Formula; Space group; Functional; Remark; Formation energy from the elements [eV/atom]
Fe3Pt; I4/mmm, no. 139; r²SCAN; -; -0.16
AgCuZnSnTe4; I-4, no. 82; r2SCAN+rVV10; -; -0.23
Mn3B; I-42m, no. 121; SOGGA; doubtful: it includes the strain energy of another functional's geometry; -0.38
Li2CdSiSe4; I-4, no. 82; MS2; doubtful: it includes the strain energy of another functional's geometry; -0.86